{"compound": "spinel cobalt(II,III) oxide", "method": "r2SCANh", "unit-cell edge length a [Å]": 8.040, "experiment": "a = 8.066 Å (spinel)"}
{"compound": "tetragonal Sr2Mo2NO5", "space_group": "P4/mmm", "method": "r²SCAN", "unit-cell edge length a [Å]": 3.959, "c [Å]": 7.966, "ρ_calc [g cm⁻³]": 6.134, "average nearest-neighbour interatomic distance [Å]": 2.132}
{"compound": "HfTiSi", "space_group": "P4/nmm", "method": "r²SCAN", "unit-cell edge length a [Å]": 3.759, "c [Å]": 7.263, "ρ_calc [g cm⁻³]": 8.234, "average nearest-neighbour interatomic distance [Å]": 2.692, "shortest interatomic distance d_min [Å]": 2.658}
{"compound": "lacunar spinel GaMo4S8", "space_group": "F-43m", "method": "GGA-PBE", "unit-cell edge length a [Å]": 9.813, "experiment": "a = 9.73 Å (single crystal, X-ray diffraction)"}
{"compound": "monoclinic C6H4ClNO", "space_group": "P2_1", "method": "r2SCAN+D3(BJ)", "unit-cell edge length a [Å]": 7.207, "c [Å]": 11.40, "ρ_calc [g cm⁻³]": 1.570, "average nearest-neighbour interatomic distance [Å]": 1.201, "conventional unit cell angle β [°]": 102.8, "minimum first-shell coordination distance d_min of H [Å]": 1.080}
{"compound": "tetragonal TiNbCoSi2", "space_group": "I-4m2", "method": "r²SCAN", "unit-cell edge length a [Å]": 3.726, "c [Å]": 10.99, "ρ_calc [g cm⁻³]": 5.571, "average nearest-neighbour interatomic distance [Å]": 2.463, "minimum first-shell coordination distance d_min of Nb [Å]": 2.468, "largest Nb–ligand distance in the first coordination shell [Å]": 2.635}
{"compound": "Ag7PbP3S12", "space_group": "P21/c", "method": "r2SCANh", "unit-cell edge length a [Å]": 10.858, "b-axis length [Å]": 9.976, "c [Å]": 21.347, "angle between the a and c axes [°]": 118.89}
{"compound": "SiO2", "space_group": "Pna21", "method": "r²SCAN", "unit-cell edge length a [Å]": 5.047, "b-axis length [Å]": 6.974, "c [Å]": 5.011, "ρ_calc [g cm⁻³]": 2.262, "average nearest-neighbour interatomic distance [Å]": 1.612, "experiment": "SiO2 (amorphous, fused quartz): density = 2200 kg/m³ (298 K)"}